According to RPBE, Fe2BP3O12 [P63/m] (remark: in its own antiferromagnetic order) has a magnetic moment of 0.00 μB/atom. At the GGA-PBEsol level, the (100) surface plane of CaMnF6 [C2/m] (11.7 Å thick film) shows a magnetic moment of 0.38 μB/atom.